First-principles data

Ag2Al5 (space group R-3m) by DFT-r2SCAN → volume of the conventional unit cell (hexagonal axes, Z = 3) 342.5 Å³
germanium by SevenNet-l3i5 (machine-learned potential) → volume of the conventional unit cell (8 atoms) 190.0 Å³, volume per atom 23.76 Å³
Cd2Al2O5 (space group R3m) by DFT-r2SCAN → volume of the conventional unit cell (hexagonal axes) 315.3 Å³, number of atoms in the cell 27
MgCu2-type LuAl2 by DFT-PBEsol → volume of the conventional unit cell 452.7 Å³, number of formula units Z 8
SrAu2Si (space group Cmcm) by DFT-r2SCAN → volume of the conventional unit cell 345.9 Å³, number of formula units Z 4
MgZnS2 (space group Pna21) by DFT-r2SCAN → volume of the conventional unit cell (16 atoms) 338.1 Å³
GdMn6Sn6 (space group P6/mmm) by PBE+U → volume of the conventional unit cell 232.4 Å³, number of atoms in the cell 13, volume per atom 17.88 Å³
Na2SrRu12O24 (space group I4/m) by DFT-r2SCAN → volume of the conventional unit cell (78 atoms) 829.9 Å³
Rb2Sn3Te5 (space group C2/m) by HISS → volume of the conventional unit cell 789.2 Å³, number of atoms in the cell 20
B2 MgY by SevenNet-l3i5 (machine-learned potential) → volume of the conventional unit cell (2 atoms) 55.02 Å³
In2GaAlAsN3 (space group Pm) by DFT-PBE → volume of the conventional unit cell (Z = 1) 129.2 Å³
Y6In3O2 (space group I4/mmm) by DFT-r2SCAN → volume of the conventional unit cell 541.4 Å³, number of atoms in the cell 22
Ag3Cu2AuIn2 (space group Pmm2) by optB88-vdW → volume of the conventional unit cell (8 atoms) 143.4 Å³
IrAuCu2 (space group R3m) by PET-OMat-S (machine-learned potential) → volume of the conventional unit cell (hexagonal axes) 170.8 Å³, number of atoms in the cell 12, volume per atom 14.24 Å³
Pr2Co3Si5 (space group Ibam) by DFT-PBE → volume of the conventional unit cell 635.6 Å³, number of formula units Z 4, volume per atom 15.89 Å³
Sc2Hf3N4 (space group C2/m) by DFT-r2SCAN → volume of the conventional unit cell 230.6 Å³, number of atoms in the cell 18
K2SeCl2Br4 (space group I4/m) by r2SCAN0 → volume of the conventional unit cell 541.6 Å³, number of formula units Z 2
Ba3Bi2TeO9 (space group P-3c1) by DFT-HSE06 → volume of the conventional unit cell (30 atoms) 493.2 Å³
cubic BaFeO3 (space group Pm-3m) by DFT-PBEsol → volume of the conventional unit cell 59.63 Å³, number of atoms in the cell 5, volume per atom 11.93 Å³
Sc3Co6CdIn2 (space group C2/m) by PET-OMat-S (machine-learned potential) → volume of the conventional unit cell 358.8 Å³, number of atoms in the cell 24
La2PbSnO6 (space group P4/mmm) by vdW-DF-C09 → volume of the conventional unit cell (Z = 1) 156.4 Å³
TaVO5 (space group Pnma) by r2SCAN+U+rVV10 → volume of the conventional unit cell 383.9 Å³, number of formula units Z 4, volume per atom 13.71 Å³
BaSnV2O8 (space group P-3m1) by WC → volume of the conventional unit cell (12 atoms) 195.7 Å³, volume per atom 16.31 Å³
YLuAg4O8 (space group I-4) by SevenNet-l3i5 (machine-learned potential) → volume of the conventional unit cell 359.0 Å³, number of formula units Z 2
spinel CdRh2O4 by PET-OMat-S+D3(BJ) (machine-learned potential) → volume of the conventional unit cell (Z = 8) 688.5 Å³
Ba8Mg (space group I4/mmm) by DFT-PBEsol → volume of the conventional unit cell 965.0 Å³, number of atoms in the cell 18
CaCu2In (space group Fm-3m) by WC → volume of the conventional unit cell (16 atoms) 286.2 Å³
Pb4MgS2Se3 (space group R-3m) by PET-OMat-S (machine-learned potential) → volume of the conventional unit cell (hexagonal axes, Z = 3) 808.8 Å³
TaSn2S5Se (space group P3m1) by r2SCAN+D3(BJ) → volume of the conventional unit cell 200.2 Å³, number of formula units Z 1, volume per atom 22.24 Å³
TaRuNiCu (space group Pmmm) by DFT-r2SCAN → volume of the conventional unit cell 52.71 Å³, number of atoms in the cell 4
Ga2Al3Bi5 (space group I-4m2) by PET-OMat-S+D3(BJ) (machine-learned potential) → volume of the conventional unit cell 646.7 Å³, number of formula units Z 2
C20H8S2 (space group P21/c) by r2SCAN+D3(BJ)-ATM → volume of the conventional unit cell 637.6 Å³, number of atoms in the cell 60, volume per atom 10.63 Å³